Crystal  Symmetry  Theory  Remark  Result  observed
tetragonal CaScZn2  P4/mmm, tetragonal  r2SCAN meta-GGA  -  energy above the convex hull 62 meV per atom; cohesive energy 2.53 eV/atom; total DOS at the Fermi energy 0.48 per eV per atom; band-structure Sommerfeld coefficient γ_band 4.56 mJ/(mol K²); ρ_calc 4.29 g/cm3  -
tetragonal PtS4Y5  I4/mmm, tetragonal  r2SCAN meta-GGA  -  energy above the convex hull 38 meV per atom; cohesive energy 5.86 eV/atom; total DOS at the Fermi energy 0.49 per eV per atom; band-structure Sommerfeld coefficient γ_band 11.5 mJ/(mol K²); ρ_calc 5.81 g/cm3; SOC-corrected formation energy -2.052 eV/atom  -
trigonal HfNTi  P3m1, trigonal  r2SCAN meta-GGA  -  energy above the convex hull 65 meV per atom; cohesive energy 6.63 eV/atom; total DOS at the Fermi energy 0.84 per eV per atom; band-structure Sommerfeld coefficient γ_band 5.97 mJ/(mol K²); ρ_calc 9.52 g/cm3; SOC-corrected formation energy -1.350 eV/atom  -
orthorhombic Al6Co  Cmcm, orthorhombic  r2SCAN meta-GGA  -  energy above the convex hull 59 meV per atom; cohesive energy 3.92 eV/atom; total DOS at the Fermi energy 0.42 per eV per atom; band-structure Sommerfeld coefficient γ_band 7.00 mJ/(mol K²); ρ_calc 3.57 g/cm3  -
triclinic Mn3Zr  P1, triclinic  r2SCAN meta-GGA  -  energy above the convex hull 47 meV per atom; cohesive energy 3.93 eV/atom; total DOS at the Fermi energy 0.79 per eV per atom; band-structure Sommerfeld coefficient γ_band 7.48 mJ/(mol K²); ρ_calc 6.63 g/cm3  -
ThCr2Si2-type Ir2Si2Sm  -  r2SCAN meta-GGA  4f levels left out  energy above the convex hull 0.0 meV per atom; total DOS at the Fermi energy 0.38 per eV per atom; band-structure Sommerfeld coefficient γ_band 4.50 mJ/(mol K²); ρ_calc 11.71 g/cm3; SOC-corrected formation energy -1.154 eV/atom  -
tetragonal AlCu4Ge3Y2  P-4m2, tetragonal  r2SCAN meta-GGA  -  energy above the convex hull 16 meV per atom; cohesive energy 4.46 eV/atom; total DOS at the Fermi energy 0.30 per eV per atom; band-structure Sommerfeld coefficient γ_band 7.1 mJ/(mol K²); ρ_calc 6.77 g/cm3  -
tetragonal B4CeRh4  P42/nmc, tetragonal  r2SCAN meta-GGA  -  energy above the convex hull 51 meV per atom; cohesive energy 6.21 eV/atom; total DOS at the Fermi energy 0.61 per eV per atom; band-structure Sommerfeld coefficient γ_band 12.96 mJ/(mol K²); ρ_calc 9.26 g/cm3  -
orthorhombic Au2Sn3Sr2  Cmcm, orthorhombic  r2SCAN meta-GGA  -  energy above the convex hull 76 meV per atom; cohesive energy 3.51 eV/atom; total DOS at the Fermi energy 0.34 per eV per atom; band-structure Sommerfeld coefficient γ_band 5.67 mJ/(mol K²); ρ_calc 8.07 g/cm3; SOC-corrected formation energy -0.625 eV/atom  -
orthorhombic CuGd2Ir2  Immm, orthorhombic  r2SCAN meta-GGA  -  energy above the convex hull 0.0 meV per atom; cohesive energy 5.90 eV/atom; total DOS at the Fermi energy 0.54 per eV per atom; band-structure Sommerfeld coefficient γ_band 6.40 mJ/(mol K²); ρ_calc 12.82 g/cm3; SOC-corrected formation energy -0.649 eV/atom  -
hexagonal In2La6Ni  P-62m, hexagonal  r2SCAN meta-GGA  -  energy above the convex hull 36 meV per atom; cohesive energy 4.06 eV/atom; total DOS at the Fermi energy 0.80 per eV per atom; band-structure Sommerfeld coefficient γ_band 16.83 mJ/(mol K²); ρ_calc 6.55 g/cm3  -
Rb2CeThSe4  P2/m  r2SCAN+rVV10  -  energy above the convex hull 32 meV per atom; cohesive energy 4.78 eV/atom; total DOS at the Fermi energy 0.67 per eV per atom; band-structure Sommerfeld coefficient γ_band 12.64 mJ/(mol K²); ρ_calc 5.54 g/cm3; SOC-corrected formation energy -1.884 eV/atom  -
tetragonal Fe2RhSi  P4mm, tetragonal  r2SCAN meta-GGA  -  energy above the convex hull 92 meV per atom; cohesive energy 5.23 eV/atom; total DOS at the Fermi energy 0.31 per eV per atom; band-structure Sommerfeld coefficient γ_band 2.92 mJ/(mol K²); ρ_calc 8.41 g/cm3  -
rhombohedral C2La4Se  R-3m, rhombohedral  r2SCAN+rVV10  -  energy above the convex hull 42 meV per atom; cohesive energy 5.80 eV/atom; total DOS at the Fermi energy 0.52 per eV per atom; band-structure Sommerfeld coefficient γ_band 8.54 mJ/(mol K²); ρ_calc 5.90 g/cm3  -
Ca2Pt3CuSb4  P-4m2  r2SCAN meta-GGA  -  energy above the convex hull 113 meV per atom; cohesive energy 4.23 eV/atom; total DOS at the Fermi energy 0.31 per eV per atom; band-structure Sommerfeld coefficient γ_band 7.2 mJ/(mol K²); ρ_calc 9.01 g/cm3; SOC-corrected formation energy -0.676 eV/atom  -
hexagonal Bi2S6V3  P63/mcm, hexagonal  r2SCAN meta-GGA  -  energy above the convex hull 55 meV per atom; cohesive energy 4.20 eV/atom; total DOS at the Fermi energy 0.11 per eV per atom; band-structure Sommerfeld coefficient γ_band 2.9 mJ/(mol K²); ρ_calc 5.47 g/cm3; SOC-corrected formation energy -0.905 eV/atom  -
monoclinic In5Pt2Ti4  P2/m, monoclinic  r2SCAN meta-GGA  -  energy above the convex hull 33 meV per atom; cohesive energy 4.33 eV/atom; total DOS at the Fermi energy 0.35 per eV per atom; band-structure Sommerfeld coefficient γ_band 9.0 mJ/(mol K²); ρ_calc 9.13 g/cm3; SOC-corrected formation energy -0.503 eV/atom  -
La2Pt6GaB  I4mm  r2SCAN meta-GGA  -  energy above the convex hull 37 meV per atom; cohesive energy 6.07 eV/atom; total DOS at the Fermi energy 0.15 per eV per atom; band-structure Sommerfeld coefficient γ_band 3.5 mJ/(mol K²); ρ_calc 13.9 g/cm3; SOC-corrected formation energy -0.932 eV/atom  -
orthorhombic Ga7Ni2Y3  Cmmm, orthorhombic  r2SCAN meta-GGA  -  energy above the convex hull 25 meV per atom; cohesive energy 4.13 eV/atom; total DOS at the Fermi energy 0.44 per eV per atom; band-structure Sommerfeld coefficient γ_band 12.4 mJ/(mol K²); ρ_calc 6.61 g/cm3  -
hexagonal BPrPt4  P6/mmm, hexagonal  r2SCAN meta-GGA  4f levels left out  energy above the convex hull 3 meV per atom; total DOS at the Fermi energy 0.28 per eV per atom; band-structure Sommerfeld coefficient γ_band 4.02 mJ/(mol K²); ρ_calc 15.55 g/cm3; SOC-corrected formation energy -0.810 eV/atom  -
SrAgGa6  P4/mmm  r2SCAN meta-GGA  -  energy above the convex hull 9 meV per atom; cohesive energy 3.00 eV/atom; total DOS at the Fermi energy 0.26 per eV per atom; band-structure Sommerfeld coefficient γ_band 4.88 mJ/(mol K²); ρ_calc 6.29 g/cm3  -
tetragonal Ir3La2MgSb4  P-4m2, tetragonal  r2SCAN meta-GGA  -  energy above the convex hull 71 meV per atom; cohesive energy 4.89 eV/atom; total DOS at the Fermi energy 0.35 per eV per atom; band-structure Sommerfeld coefficient γ_band 8.2 mJ/(mol K²); ρ_calc 9.99 g/cm3; SOC-corrected formation energy -0.760 eV/atom  -
orthorhombic CrMo2Ta3  Cmmm, orthorhombic  r2SCAN meta-GGA  -  energy above the convex hull 62 meV per atom; cohesive energy 6.52 eV/atom; total DOS at the Fermi energy 0.70 per eV per atom; band-structure Sommerfeld coefficient γ_band 9.84 mJ/(mol K²); ρ_calc 13.45 g/cm3; SOC-corrected formation energy -0.094 eV/atom  -
hexagonal La3P5Sc  P63/mcm, hexagonal  r2SCAN meta-GGA  -  energy above the convex hull 167 meV per atom; cohesive energy 5.08 eV/atom; total DOS at the Fermi energy 0.27 per eV per atom; band-structure Sommerfeld coefficient γ_band 5.85 mJ/(mol K²); ρ_calc 5.12 g/cm3  -
tetragonal Ge3Ni4RuY2  P-4m2, tetragonal  r2SCAN meta-GGA  -  energy above the convex hull 52 meV per atom; cohesive energy 5.06 eV/atom; total DOS at the Fermi energy 0.56 per eV per atom; band-structure Sommerfeld coefficient γ_band 13.2 mJ/(mol K²); ρ_calc 7.70 g/cm3  -
orthorhombic Pa2RbSe5  Immm, orthorhombic  r2SCAN+rVV10  -  energy above the convex hull 27 meV per atom; cohesive energy 5.13 eV/atom; total DOS at the Fermi energy 0.29 per eV per atom; band-structure Sommerfeld coefficient γ_band 5.44 mJ/(mol K²); ρ_calc 6.85 g/cm3; SOC-corrected formation energy -1.632 eV/atom  -
orthorhombic Al2NiZr  Pnma, orthorhombic  r2SCAN meta-GGA  -  energy above the convex hull 35 meV per atom; cohesive energy 5.02 eV/atom; total DOS at the Fermi energy 0.30 per eV per atom; band-structure Sommerfeld coefficient γ_band 2.88 mJ/(mol K²); ρ_calc 5.39 g/cm3  -
Ag3BiCd2O6  C2/m  r2SCAN meta-GGA  -  energy above the convex hull 0.0 meV per atom; cohesive energy 3.31 eV/atom; total DOS at the Fermi energy 0.04 per eV per atom; band-structure Sommerfeld coefficient γ_band 1.2 mJ/(mol K²); ρ_calc 7.52 g/cm3; SOC-corrected formation energy -0.767 eV/atom  -
monoclinic Fe3Ni3P2  C2, monoclinic  r2SCAN meta-GGA  -  energy above the convex hull 4 meV per atom; cohesive energy 4.71 eV/atom; total DOS at the Fermi energy 0.44 per eV per atom; band-structure Sommerfeld coefficient γ_band 8.24 mJ/(mol K²); ρ_calc 7.57 g/cm3  -
rhombohedral B13C2  -  r2SCAN meta-GGA  -  energy above the convex hull 0.0 meV per atom; cohesive energy 6.47 eV/atom; total DOS at the Fermi energy 0.22 per eV per atom; band-structure Sommerfeld coefficient γ_band 7.8 mJ/(mol K²); ρ_calc 2.46 g/cm3  B6.5C (alloy, R-3m): density = 2.44 g/cm³ (X-ray)
PdAg6Zn10  P-31m  r2SCAN meta-GGA  -  energy above the convex hull 95 meV per atom; cohesive energy 2.15 eV/atom; total DOS at the Fermi energy 0.23 per eV per atom; band-structure Sommerfeld coefficient γ_band 9.2 mJ/(mol K²); ρ_calc 8.81 g/cm3  -
CaCrNb2N4  Cmcm  r2SCAN meta-GGA  -  energy above the convex hull 117 meV per atom; cohesive energy 5.83 eV/atom; total DOS at the Fermi energy 0.28 per eV per atom; band-structure Sommerfeld coefficient γ_band 5.28 mJ/(mol K²); ρ_calc 6.06 g/cm3  -